First-principles data

At the r²SCAN+rVV10 level, Bi₂Zr (space group Pnnm, No. 58) shows a DOS(E_F) (with SOC) of 0.25 per eV per atom. At the HSE06+SOC level, electrons in Ba2Ag2SbP (space group P-6m2) shows a S at carrier concentration 1e+18 cm⁻³ and T = 300 K of -508 μV K⁻¹, a S at carrier concentration 1e+19 cm⁻³ and T = 300 K of -313 μV K⁻¹, a S at carrier concentration 1e+20 cm⁻³ and T = 300 K of -140 μV K⁻¹ and a S at carrier concentration 1e+21 cm⁻³ and T = 300 K of -58 μV K⁻¹. At the r2SCAN level, Pd9Ga2Sn (space group P4/mmm) shows a Drude plasma energy ħΩ_p of 4.21 eV, an rms electron group velocity at E_F of 3.66 ×10⁵ m/s, a λ × ρ_0 of 11.8 ×10⁻¹⁶ Ω m², a minimum unscreened plasma frequency of 4.08 eV, a largest intraband plasma frequency of 4.28 eV and a ρλ along the most favorable axis of 11.6 ×10⁻¹⁶ Ω m². At the r2SCAN level, CrRh₁₀W (space group Cm, No. 8) (remark: doubtful: it includes the strain energy of another functional's geometry) shows a formation energy per atom of -0.07 eV/atom. At the HSE06 level, Hf₄RuV (space group P4/mmm, No. 123) (remark: not the ground state) shows a density of states within about 0.2 eV of the Fermi energy of 0.588 states/eV per atom, a spin polarization around the Fermi energy of -12.59 % and a largest local magnetic moment (spin contribution) of 2.555 Bohr magnetons. At the r2SCAN level, AuGa₄PtSr₂ (space group Amm2, No. 38) shows a Fermi-level DOS projected onto Sr 4d orbitals (per eV per Sr atom) of 0.39, a Fermi-level DOS projected onto Pt 5d orbitals (per eV per Pt atom) of 0.23, a Fermi-level DOS projected onto Au 5d orbitals (per eV per Au atom) of 0.089, a Fermi-level DOS projected onto Ga 4s orbitals (per eV per Ga atom) of 0.051 and a Fermi-level DOS projected onto Ga 4p orbitals (per eV per Ga atom) of 0.40. At the HSE06 level, Al-site Ta in Al₇BN₈ (space group Cm, No. 8) (Wyckoff site 4b, x = 0.34, y = 0.24, z = 0.17) shows an emission FWHM at 300 K for hole capture in charge state +1 of 0.68 eV. According to r²SCAN with HSE06 band edges, the Na self-interstitial in BNa₂O₃Rb (space group Pmmn, No. 59) (defect formation energy minimized over growth conditions) has a formation energy (E_F = E_g/2) of 1.13 eV. At the r2SCAN level, Ag₂Au₄Sb (space group I4/mmm, No. 139) shows a Re(ε) at 633 nm of -13 and an imaginary relative permittivity (2nk) at 633 nm of 20. According to r2SCAN, O₃Pd₂Rb (space group R3̄m, No. 166) (calculated at 600 K) has a median mean free path (MFP) of heat-conducting phonons of 7.6 nm, a median speed of heat-carrying phonons of 2.4 km/s and a median lifetime of heat-carrying phonons of 3.4 ps. According to r2SCAN, GaPTa₄ (space group P4/mcc, No. 124) has a V/N of 16.1 Å³ per atom. According to HSE06, CsNa4Br5 (space group C2/m) has a theoretical minimum direct band gap of 5.21 eV, a theoretical E_gap with SO coupling of 5.04 eV and a theoretical SOC-corrected minimum direct gap of 5.04 eV.